Simulation summary

## Sr2PtO3 (space group #71)
r2SCAN shifted to the HSE06 gap results
refractive index at long wavelengths: 2.15
electronic permittivity: 4.63
refractive index at 589 nm: 2.24
birefringence at long wavelengths: 0.036
birefringence at 589 nm: 0.019
onset of direct absorption at 1 per μm: 3.22 eV

## C14H14O3 (space group P-1)
HSE06 results
calculated least direct gap: 2.84 eV
calculated band gap with spin-orbit coupling: 2.84 eV

## Ca2NiTeO6 (space group #14)
r2SCAN+U results
Neel temperature: 6.3 K
mean field temperature: 13 K
Curie Weiss temperature: -28 K
magnon bandwidth: 5.7 meV
fastest magnon speed: 3.4 km/s

## BaY2Si3O10 (space group #11)
r2SCAN results
elastic constant (C46): 20.9 GPa

## K3NbS4 (space group #62)
r2SCAN and r2SCAN+rVV10 results
electronic permittivity: 3.71
ionic permittivity: 4.29
refractive index: 1.93
birefringence: 0.043
reflectance below the gap: 0.100
electronic polarisability: 26.0 Å³ per formula unit

## CaFe2O4-type MgAl2O4
r2SCAN results
thermal pressure at 300 K (a): 4.5 MPa/K
thermal pressure at 300 K (b): 5.9 MPa/K
thermal pressure at 300 K (c): 6.4 MPa/K

## spinel CoCr2O4, T/K = 300
r2SCAN+U results
median free path (heat carriers): 200 nm
median speed (heat carriers): 4.0 km/s
median lifetime (heat carriers): 42 ps

## RbBO2 (space group #167), holes
r2SCAN+SOC results
remark: The holes are so heavy that they may hop rather than move in bands, which the calculation assumes
Seebeck coefficient at 900 K (doping 1e+18 per cm³): 803 μV/K
Seebeck coefficient at 900 K (doping 1e+19 per cm³): 604 μV/K
Seebeck coefficient at 900 K (doping 1e+20 per cm³): 406 μV/K
Seebeck coefficient at 900 K (doping 1e+21 per cm³): 202 μV/K